Computed values

With r2SCAN+rVV10, we obtain for MoTe2 [P21/m] a magnetic moment of 0.00 μB/formula unit.
With r2SCAN+U, we obtain for Fe11Mn13O32 [P-1] a total spin moment of 5.00 μB per formula unit.
With PBE, we obtain for Ni2Fe2H [P4/mmm] a total magnetic moment of 6.31 μB per formula unit.
Calculations on Zn3Cr [I4/mmm] with r2SCAN+rVV10 (remark: other calculations of this phase find no net moment) yield a net magnetic moment per formula unit of 3.41 μB.
With r2SCAN+rVV10, we obtain for InLiTeS [I212121] a net moment of 0.00 μB per formula unit.
With r2SCAN, we obtain for Fe2NbMgP2 [P4/nmm] a net moment of 0.00 μB per formula unit.
Calculations on TiNaK2F6 [Fm-3m] with PBE yield a net magnetic moment per formula unit of 1.0 μB.
With PBE, we obtain for Zr6SiBi2 [P-62m] a net magnetic moment per formula unit of 0.00 μB.